Within r²SCAN, La2YIn9 [P4/mmm] is found to have an interband ε2 (0.5 eV) of 60, an interband ε2 (0.75 eV) of 26, an interband ε2 (1 eV) of 41, an interband ε2 (1.25 eV) of 43, an interband ε2 (1.5 eV) of 37 and an interband ε2 (2 eV) of 23.
Within r2SCAN+rVV10, RbCaPuBr6 [P-31c] is found to have an electron density of states mass of 13 m_e, an effective density of conduction states at 300 K of 1.2e+21 per cm³, a distance to the next conduction band of its spin of 0.00 eV, a distance to the conduction bottom of the other spin of 1.68 eV, a hole density of states mass of 22 m_e and an effective density of valence states at 300 K of 2.6e+21 per cm³.
MgHgS2 [Cm] (for T = 300 K) was studied in r²SCAN, where its median speed (heat carriers along the worst direction) equals 1.3 km/s and its median lifetime (heat carriers along the worst direction) equals 22 ps.
Within r2SCAN+rVV10, PdTaF6 [C2/m] is found to have an energy above hull of 96 meV/atom, a cohesive energy of 5.05 eV/atom, a density of 5.74 g/cm³ and a formation energy with spin-orbit coupling of -2.785 eV/atom.